Simulation summary

La5Sn3N in P63/mcm by r²SCAN -> average Bader volume per La atom 24.7 Å³, average Bader volume per Sn atom 42.3 Å³, average Bader volume per N atom 17.0 Å³
Sn2Y2Cu2As3P in Cm by PET-MAD-S 1.6 (machine-learned potential) -> compression modulus 69 GPa
Co(C10H8N2)(C2O4) in C2 by r2SCAN+rVV10 -> volume per atom 12.1 A^3/atom
Al4CON2 in I-42m by Boltzmann equation in r2SCAN -> relative coherence contribution to the lattice thermal conductivity at 300 K (r2SCAN) 0.00 %, κL anisotropy (max/min) at 300 K from the r²SCAN phonon BTE 1.01, smallest eigenvalue of the κL tensor at 300 K (r2SCAN-BTE) 88.34 W m-1 K-1, mean phonon Γ/ω (r2SCAN, 300 K) 0.3 %, average κL at 300 K (BTE, r2SCAN) 88.55 W m-1 K-1
LiNiAsO4 in Pnma, at 300 K by r2SCAN+U -> median free path ℓ of the phonons that carry heat 27 nm, median speed of heat-carrying phonons 3.4 km s⁻¹, median relaxation time τ of the heat carriers 7.2 ps
Mg5ZnO6 in P-3m1, at 10 GPa by PBEsol -> calculated minimum vertical band gap 3.821 eV
Sc8FeGa2 in C2/m by r²SCAN -> compression modulus 67 GPa
tetragonal SrO2 (001) on orthorhombic AlGaN2 (010) [wurtzite (10-10)] by r2SCAN+rVV10 -> work of separation (WoS) 0.94 J m⁻², shortest nearest-neighbor distance across the interface 1.99 Å, interfacial dipole energy -1.69 eV
La2MgZn3Al4 in P-4m2 by r²SCAN -> elastic shear modulus 47.3 GPa, Young's modulus E 116 GPa, Poisson ratio (ν) 0.23, ρ 4.84 g/cm3, bulk modulus 70.6 GPa, universal anisotropic index 0.58
sillimanite (Al$_{2}$O$_{5}$Si), Sm dopant on an Al site, site 4c at 0.15 0.25 0.36, in the growth that favours it most by r2SCAN with HSE06 band edges -> ΔHf (EF = E_VBM + Eg/2) 3.02 eV
hexagonal LaCu2 (10-11) on cubic NiAl (110) by r2SCAN+rVV10 -> work of separation (WoS) 2.58 J m⁻², shortest nearest-neighbor distance across the interface 2.37 Å, work function of LaCu2 minus that of NiAl -1.72 eV
Hf4BiSbP2 in P-6m2, 121Sb Mössbauer effect by r²SCAN -> δ(Sb) relative to InSb 1.61 mm/s, Sb quadrupole coupling constant 1.51 mm/s, Sb-site Vzz -3.43 ×10²¹ V/m², asymmetry parameter of the electric field gradient at Sb 0.00
Al3P2As in C222 by r²SCAN -> enthalpy of formation -0.71 eV/atom
La3SiO2N3 in Fmm2 by r²SCAN -> elastic constant C44 87.1 GPa, elastic constant C55 62.6 GPa, elastic constant C66 87.8 GPa
Ba2FeNbO6 in Fm-3m by MACE-MPA-0 (machine-learned potential) -> compression modulus 145 GPa
InGa2P2Sb in Imm2, -1.5% uniaxial strain along [010] by PBEsol -> lowest optical-branch frequency at the BZ center (negative for an imaginary mode) 38.68 cm^-1
Ni2Mn3O8 in C2/m by r2SCAN+U+rVV10 -> elastic shear modulus 81 GPa, Young's modulus E 209 GPa
AgAlGe2O6 in C2/c, Ga incorporated on the Ge sublattice (Ga_Ge), in equilibrium with the phases into which the crystal would decompose by r2SCAN with HSE06 band edges (remark: further charges may be stable) -> defect formation energy ΔHD,q (q = -1, EF = EV) 2.06 eV
Cs2CaCd2Te4 in C2/m by BLYP (remark: doubtful: it includes the strain energy of another functional's geometry) -> enthalpy of formation -1.03 eV/atom
Ga2Te2BrI in Cm by rVV10 -> enthalpy of formation -0.59 eV/atom
ScCuAl2 in Cmcm by r²SCAN -> number of electrons in occupied 3d states per Sc atom 1.9, EF-referenced center of mass of the occupied Sc 3d partial DOS -2.09 eV, number of electrons in occupied 3d states per Cu atom 9.7, EF-referenced center of mass of the occupied Cu 3d partial DOS -4.27 eV, number of electrons in occupied 3p states per Al atom 2.5, EF-referenced center of mass of the occupied Al 3p partial DOS -3.45 eV
monoclinic Y2SiO5 (11-1) covered by CuAu-type NbIr (100) by r2SCAN+rVV10 with HSE06 band edges (remark: this method failed a lab check: a barrier's change between two metals on one substrate) -> electron Schottky barrier 1.47 eV, hole Schottky barrier 5.09 eV
Ba2Pd3ZnGe4 in P-4m2 by r²SCAN (remark: metallic, and in good metals electrons carry most of the heat) -> Pugh's ductility index (B/G) 2.49, P-wave velocity VP 4.01 km s⁻¹, shear-wave speed cs 2.05 km s⁻¹, average sound speed v_avg 2.30 km s⁻¹, ΘD 247 K, minimum lattice thermal conductivity 0.59 W m-1 K-1
Y2(SeO3)3 in P-1 by r²SCAN -> me* 2.10 m_e
LaCuOSe in P4/nmm, positive charge carriers (holes) by HSE06+SOC -> maximum S²σ/τ at 300 K for abs(S) ≥ 100 μV/K 6.2 ×10¹⁰ W/(m K² s)
Ca5Ge2As6 in Pbam by r²SCAN -> Ge-site Vzz -4.44 ×10²¹ V/m², asymmetry parameter of the electric field gradient at Ge 0.13, size of the Ge NMR quadrupolar coupling CQ 21.1 MHz, highest NQR transition frequency for Ge 3.50 MHz
Na4K2I5Cl in C2/m by PBEsol -> enthalpy of formation -1.52 eV/atom
ZrNi2B2C in I4/mmm by r²SCAN -> enthalpy of formation -0.49 eV/atom
Ta3MnGa2C2 in P3m1 by r²SCAN -> average Bader volume per Ta atom 13.6 Å³, average Bader volume per Mn atom 10.5 Å³, average Bader volume per Ga atom 18.2 Å³, average Bader volume per C atom 10.9 Å³
BaAu2Zn3 in C2/m, (101) facet by r²SCAN -> γ_surf 0.67 J m⁻²
NbV5 in Cmmm by MACE-MPA-0 (machine-learned potential) -> lowest optical-branch frequency at the BZ center (negative for an imaginary mode) 137.4 cm^-1
ScMgRhPd in F-43m by r²SCAN -> λ_dip (reflectance) 410 nm, reflectance at the dip minimum 34 %